First-principles data

crystal; space group; method; result
orthorhombic B1 Ca2 H1 N2; No. 62; r²SCAN; "volume of the unit cell 333.1 Å³; number of atoms in the cell 24"
tetragonal B3 Co4 Pr1; No. 125; PBE; cell volume V (Z = 2) 182.9 Å³
tetragonal Ge1 Si1; No. 139; PBEsol; "unit cell volume 69.40 Å³; number of formula units Z 2; volume per atom 17.35 Å³"
monoclinic O6 Se2 Sn1; No. 14; r²SCAN; "unit cell volume 270.7 Å³; number of formula units Z 2; volume per atom 15.04 Å³"
Au4SnSiBi4; Pm; PBEsol; "volume of the unit cell 251.3 Å³; number of formula units Z 1; volume per atom 25.13 Å³"
rhombohedral Ge1 S2 Sb2 Te2; No. 160; LDA; "unit cell volume (hexagonal axes) 541.9 Å³; number of formula units Z 3"
monoclinic Cu2 O10 Se2 Tl1; No. 12; PBEsol; "unit-cell volume (30 atoms) 446.2 Å³; volume per atom 14.87 Å³"
trigonal C1 Ge3 Si2; No. 156; SG4; cell volume V (6 atoms) 107.4 Å³